Calculated properties

Crystal; Symmetry; Functional; Remark; Result
amorphous 39.9Al2O3·35SiO2·25.2MgO; -; r²SCAN+rVV10; "a learned potential made the glass; this method failed its lab check; its conductivities tend to be low"; harmonic (Allen-Feldman) thermal conductivity at 600 K 1.56 W/mK
C12H17ClN4O; P-1; r²SCAN+rVV10; -; theoretical density 1.45 g cm⁻³